Calculated properties

[r2SCAN+rVV10] NaLiTeSe3 (P21/m): ΔHf = -0.71 eV atom⁻¹
[AM05] Co1 Rh1 Zr2 (P4/mmm): ΔHf = -0.51 eV atom⁻¹